| Formula | Symmetry | Theory | Remark | Result |
|---|---|---|---|---|
| V | Im-3m | LDA | - | volume of the conventional unit cell 25.09 Å³; number of atoms in the cell 2 |
| Ir2RuFe6Ni3 | Cmmm | SevenNet-l3i5 (machine-learned potential) | - | conventional cell volume (24 atoms) 296.1 Å³ |
| CrNi6Sn | P-6m2 | r²SCAN | - | volume of the unit cell (Z = 1) 94.80 Å³ |
| Lu2Mn5Zn12 | R-3m | PBE | - | unit-cell volume (hexagonal axes, 57 atoms) 885.2 Å³; volume per atom 15.53 Å³ |
| TiMo3N2 | Imm2 | AM05 | - | unit-cell volume (12 atoms) 140.1 Å³ |
| FeCo2Pd | P4mm | PBE | - | unit cell volume 49.45 Å³; number of atoms in the cell 4; volume per atom 12.36 Å³ |
| Ag2ScInS4 | P3m1 | r2SCAN+rVV10 | - | unit-cell volume 167.7 Å³; number of formula units Z 1; volume per atom 20.96 Å³ |
| ThFeGaH2 | P6_3/mmc | r²SCAN | - | conventional cell volume (Z = 2) 132.3 Å³ |
| VCo | Pm-3m | r²SCAN | - | unit cell volume (2 atoms) 24.16 Å³ |
| C8H12N4 | P-1 | PET-OMat-S+D3(BJ) (machine-learned potential) | - | cell volume (Z = 1) 224.3 Å³; volume per atom 9.348 Å³ |
| CdI2-type SiS2 | - | rVV10 | - | volume of the unit cell 55.97 Å³; number of atoms in the cell 3 |
| WNb6 | Fmmm | MACE-MPA-0 (machine-learned potential) | - | unit-cell volume 501.9 Å³; number of formula units Z 4 |
| CaTiO3 | R3c | r2SCAN+U | - | unit cell volume (hexagonal axes) 340.5 Å³; number of atoms in the cell 30 |
| CuMn12Cl26 | P-1 | r2SCAN+U | - | cell volume 899.0 Å³; number of formula units Z 1 |
| VWS2Se2 | P-6m2 | PBE+D3(BJ) | - | unit cell volume 108.5 Å³; number of atoms in the cell 6 |
| zinc-blende Si0.5Sn0.5 | - | PBEsol | - | unit cell volume 215.3 Å³; number of atoms in the cell 8 |
| Th2NAsO | P2/m | PBEsol | - | volume of the unit cell 193.7 Å³; number of formula units Z 2 |
| NbGe2O6 | P-31m | mBEEF | - | cell volume 91.06 Å³; number of formula units Z 1 |
| LiVPtZn | F-43m | r2SCAN+rVV10 | - | cell volume (Z = 4) 211.0 Å³ |
| MnZrSe3 | P2_1/m | r2SCAN+rVV10 | - | unit cell volume 234.2 Å³; number of atoms in the cell 10 |
| diamond-structure Pb | - | r²SCAN | - | unit-cell volume (8 atoms) 335.9 Å³ |
| Ga6N5P | P3m1 | GFN1-xTB (tight binding) | - | unit cell volume (12 atoms) 176.0 Å³ |
| B-type Y2O3 | - | r²SCAN | - | volume of the conventional unit cell 412.5 Å³; number of atoms in the cell 30 |
| alpha-quartz GeO2 | P3_221 | PBE | - | unit cell volume (9 atoms) 129.3 Å³ |
| Cd4ZnHgSe6 | P1 | HSE06 | - | volume of the conventional unit cell 336.5 Å³; number of formula units Z 1 |
| Pd13S2 | P-1 | r²SCAN | - | conventional cell volume (15 atoms) 230.7 Å³; volume per atom 15.38 Å³ |
| ordered In0.8Ga0.2Sb0.4As0.6 | Cm | PBEsol | - | conventional cell volume (20 atoms) 585.8 Å³ |
| GaAl5P6 | Pmm2 | GFN1-xTB (tight binding) | - | unit-cell volume (12 atoms) 259.3 Å³; volume per atom 21.61 Å³ |
| IrCu2 | C2/m | SevenNet-0 (machine-learned potential) | - | cell volume 155.0 Å³; number of formula units Z 4 |
| KMnCl3 | P4/mbm | PET-OMat-S (machine-learned potential) | not the ground state | unit cell volume 254.2 Å³; number of atoms in the cell 10 |
| ZrNi2Cu3 | Cmmm | vdW-DF2 | - | cell volume 174.9 Å³; number of formula units Z 2 |
| LaZn | Pm-3m | CHGNet 0.3.0 (machine-learned potential) | - | cell volume V 53.04 Å³; number of formula units Z 1 |